DFT results

Task: estimate the r²SCAN+rVV10 result for RbPtNpS3 [Cmcm].
Answer: magnetic moment 0.00 μB/atom

Q: What does BLYP give for Nb3Co2In3 [P-62m]?
A: The magnetic moment is 0.23 μB/atom.

Task: estimate the r2SCAN result for Ba2MgGa3 [Imm2].
Answer: magnetic moment 0.01 μB/atom

Q: What does r²SCAN+rVV10 give for C12H12CuN2O7S [P-1]?
A: The magnetic moment is 0.00 μB/atom.

Task: estimate the r²SCAN+U result for TlCuAsO4 [C2/c].
Answer: magnetic moment 0.00 μB/atom

Q: What does r²SCAN+rVV10 give for RhO(OH) [R3m]?
A: The magnetic moment is 0.00 μB/atom.

Q: What does r²SCAN+rVV10 give for Ag2CdSiS4 [Pmn21]?
A: The magnetic moment is 0.00 μB/atom.

Q: What does r2SCAN give for Fe2NiCu [P4mm]?
A: The magnetic moment is 1.54 μB/atom.

Task: estimate the r2SCAN result for Ti4CuHg3 [I4/mmm].
Answer: magnetic moment 0.50 μB/atom

Task: estimate the OFR2 result for AgNi2VS4 [P-42m] (ε = +2.4% along [110], all other strain components zero).
Answer: magnetic moment 0.24 μB/atom

Q: What does r²SCAN+rVV10 give for CsZnUTe3 [Cmcm]?
A: The magnetic moment is 0.50 μB/atom.

Task: estimate the r2SCAN result for Sc2CoCu [Fm-3m].
Answer: magnetic moment 0.00 μB/atom